r2SCAN meta-GGA run on Ca3Mg2Ni2As4 in P-3m1 finished: energy above the ground-state hull = 45 meV/atom, energy of cohesion = 3.74 eV/atom, electronic DOS g(E_F) = 0.37 per eV per atom, Sommerfeld parameter γ from the bare DOS at E_F = 9.7 mJ/(mol K²), volumetric mass density = 4.24 g/cm³
r2SCAN meta-GGA run on Ga2Ni3V in P4/mmm finished: energy above the ground-state hull = 56 meV/atom, energy of cohesion = 4.34 eV/atom, electronic DOS g(E_F) = 0.58 per eV per atom, Sommerfeld parameter γ from the bare DOS at E_F = 8.22 mJ/(mol K²), volumetric mass density = 8.45 g/cm³